Calculated properties

formula & space group & method & interband ε2 (0.5 eV) & interband ε2 (0.75 eV) & interband ε2 (1 eV) & interband ε2 (1.25 eV) & interband ε2 (1.5 eV) & interband ε2 (2 eV) \\
\hline
Sn$_{3}$CuNb$_{5}$ & P6$_{3}$/mcm & r2SCAN & 72 & 50 & 40 & 33 & 25 & 20 \\